First-principles data

Compound  Symmetry  Functional  Remark  Result
Co₃Pd₅Ni₂  P3m1, No. 156  SevenNet-l3i5 (machine-learned potential)  -  unit cell volume 134.0 Å³; number of atoms in the cell 10
In₆As₅N  P31m, No. 157  GFN1-xTB (tight binding)  -  unit cell volume 306.2 Å³; number of formula units Z 1
HfBi  P4/nmm, No. 129  PBEsol  -  unit cell volume 98.84 Å³; number of atoms in the cell 4; volume per atom 24.71 Å³
C₇H₅N₃O₆  P-1, No. 2  rVV10  doubtful: the cell isn't fully relaxed  unit cell volume 425.3 Å³; number of formula units Z 2; volume per atom 10.13 Å³